DFT results

Mn (space group Im-3m, No. 229) by MACE-MPA-0 (machine-learned potential) (remark: not the ground state) → volume of the conventional unit cell 21.98 Å³, number of atoms in the cell 2